Fe2RhPt6 (#12) | DFT (r2SCAN) | convex hull distance ΔE_hull: 45 meV per atom | energy of cohesion: 5.65 eV/atom | DOS at the Fermi level: 0.81 per eV per atom | Sommerfeld parameter γ from the bare DOS at EF: 17.19 mJ/(mol K²) | density: 17.47 g/cm³ | energy of formation including the spin-orbit interaction: -0.208 eV/atom
CeAc3N4 (Pmn21) | DFT (r2SCAN) | convex hull distance ΔE_hull: 22 meV per atom | energy of cohesion: 5.58 eV/atom | DOS at the Fermi level: 0.36 per eV per atom | Sommerfeld parameter γ from the bare DOS at EF: 6.80 mJ/(mol K²) | density: 9.00 g/cm³ | energy of formation including the spin-orbit interaction: -1.373 eV/atom
Ta2Co2Al(1 0 0) surface (#127), thickness t = 6.8 Å | PBEsol+DMFT | γel: 9.410 mJ/(mol K²)
Ag3Sn with Cu on 4 of 18 Ag sites | DFT (r2SCAN) | relative volume change upon formation from the pure elements: -5.66 % | formation energy: 0.0267 eV/atom | energy relative to the lowest-energy decomposition products: 0.049 eV/atom
K3Au3Sb2 (#166) | r²SCAN+rVV10 | S_vib at 50 K: 94.4 J/(mol K) | S_vib at 100 K: 195.2 J/(mol K) | S_vib at 200 K: 321.6 J/(mol K) | S_vib at 298 K: 398.4 J/(mol K) | S_vib at 600 K: 536.8 J/(mol K) | S_vib at 1000 K: 638.4 J/(mol K)
Zn2Al2Sn (#139) | DFT (r2SCAN) | convex hull distance ΔE_hull: 135 meV per atom | energy of cohesion: 2.54 eV/atom | DOS at the Fermi level: 0.38 per eV per atom | Sommerfeld parameter γ from the bare DOS at EF: 4.50 mJ/(mol K²) | density: 5.44 g/cm³ | energy of formation including the spin-orbit interaction: 0.137 eV/atom
CaY2Ag3 (#123) | DFT (r2SCAN) | convex hull distance ΔE_hull: 11 meV per atom | energy of cohesion: 3.46 eV/atom | DOS at the Fermi level: 0.61 per eV per atom | Sommerfeld parameter γ from the bare DOS at EF: 8.64 mJ/(mol K²) | density: 6.18 g/cm³
YSbSe (#139) | r²SCAN+rVV10 | convex hull distance ΔE_hull: 16 meV per atom | energy of cohesion: 4.82 eV/atom | DOS at the Fermi level: 0.08 per eV per atom | Sommerfeld parameter γ from the bare DOS at EF: 0.54 mJ/(mol K²) | density: 6.37 g/cm³ | energy of formation including the spin-orbit interaction: -1.538 eV/atom
Te3Se (#12) | r²SCAN+rVV10 | convex hull distance ΔE_hull: 98 meV per atom | energy of cohesion: 2.47 eV/atom | DOS at the Fermi level: 0.51 per eV per atom | Sommerfeld parameter γ from the bare DOS at EF: 4.80 mJ/(mol K²) | density: 6.48 g/cm³ | energy of formation including the spin-orbit interaction: 0.080 eV/atom
Ti2FeCo3 (#166) | DFT (r2SCAN) | convex hull distance ΔE_hull: 109 meV per atom | energy of cohesion: 4.94 eV/atom | DOS at the Fermi level: 0.94 per eV per atom | Sommerfeld parameter γ from the bare DOS at EF: 13.32 mJ/(mol K²) | density: 7.15 g/cm³
TiAu6Al2 (#69) | DFT (r2SCAN) | convex hull distance ΔE_hull: 8 meV per atom | energy of cohesion: 3.99 eV/atom | DOS at the Fermi level: 0.24 per eV per atom | Sommerfeld parameter γ from the bare DOS at EF: 5.04 mJ/(mol K²) | density: 14.33 g/cm³ | energy of formation including the spin-orbit interaction: -0.412 eV/atom
CaCuO2 (#65) | PBEsol+DMFT | γel: 3.656 mJ/(mol K²)
TiTaFe2 (P4/mmm) | DFT (r2SCAN) | convex hull distance ΔE_hull: 35 meV per atom | energy of cohesion: 5.62 eV/atom | DOS at the Fermi level: 0.53 per eV per atom | Sommerfeld parameter γ from the bare DOS at EF: 5.00 mJ/(mol K²) | density: 10.26 g/cm³ | energy of formation including the spin-orbit interaction: -0.138 eV/atom
bulk PtSn4 | DFT (r2SCAN) | relative volume change upon formation from the pure elements: -4.62 % | formation energy: -154.90 kJ/mol | energy relative to the lowest-energy decomposition products: -3.75 kJ/mol | modulus of elasticity: 93.900 GPa | volume modulus of elasticity: 70.3 GPa | G: 36.7 GPa
BaPdSi2 (#59) | DFT (r2SCAN) | convex hull distance ΔE_hull: 20 meV per atom | energy of cohesion: 4.50 eV/atom | DOS at the Fermi level: 0.34 per eV per atom | Sommerfeld parameter γ from the bare DOS at EF: 3.24 mJ/(mol K²) | density: 5.45 g/cm³
Sb3Te2Se2 (C2/m) | r²SCAN+rVV10 | convex hull distance ΔE_hull: 80 meV per atom | energy of cohesion: 2.81 eV/atom | DOS at the Fermi level: 0.39 per eV per atom | Sommerfeld parameter γ from the bare DOS at EF: 6.37 mJ/(mol K²) | density: 6.05 g/cm³ | energy of formation including the spin-orbit interaction: -0.122 eV/atom
Ti3Cu4 (#139), uniaxially strained by -0.8% along [001] | PBEsol+DMFT | γel: 15.841 mJ/(mol K²)
Hf2ZrB6 (P6/mmm) | DFT (r2SCAN) | convex hull distance ΔE_hull: 0.0 meV per atom | energy of cohesion: 7.24 eV/atom | DOS at the Fermi level: 0.09 per eV per atom | Sommerfeld parameter γ from the bare DOS at EF: 1.89 mJ/(mol K²) | density: 9.45 g/cm³ | energy of formation including the spin-orbit interaction: -1.068 eV/atom
MgRh4CoGa2 (#123) | PBEsol+DMFT | γel: 4.192 mJ/(mol K²)
Ca2CrRhO6 (#14) | r²SCAN+U | convex hull distance ΔE_hull: 43 meV per atom | DOS at the Fermi level: 0.38 per eV per atom | Sommerfeld parameter γ from the bare DOS at EF: 8.9 mJ/(mol K²) | density: 5.04 g/cm³
Rb3Cu2Cl7 (#68) | r²SCAN+rVV10 | constant-volume heat capacity at 50 K: 131 J/(mol K) | constant-volume heat capacity at 100 K: 220 J/(mol K) | constant-volume heat capacity at 200 K: 272 J/(mol K) | constant-volume heat capacity at 298 K: 287 J/(mol K) | constant-volume heat capacity at 600 K: 296 J/(mol K) | constant-volume heat capacity at 1000 K: 298 J/(mol K)
Co2Cu5 (#12) | PBEsol+DMFT | γel: 49.049 mJ/(mol K²)
BaZrP2 (#166) | r²SCAN+rVV10 | convex hull distance ΔE_hull: 36 meV per atom | energy of cohesion: 5.20 eV/atom | DOS at the Fermi level: 0.13 per eV per atom | Sommerfeld parameter γ from the bare DOS at EF: 1.20 mJ/(mol K²) | density: 4.88 g/cm³
V3Mo3Ni2 (#155) | PBEsol+DMFT | γel: 40.648 mJ/(mol K²)